Computed values

## Zr4HfWN6 (C2/m)
r2SCAN results
cell volume per atom: 13.4 A^3/atom

## Mg2Pt2ZnIn (P-4m2), at 8 GPa
LDA results
cell volume per atom: 17.8 A^3/atom

## monoclinic CCuLiO₃ (#14)
r2SCAN results
cell volume per atom: 9.7 A^3/atom

## La2Pd3Si (R-3m)
r2SCAN results
cell volume per atom: 19.6 A^3/atom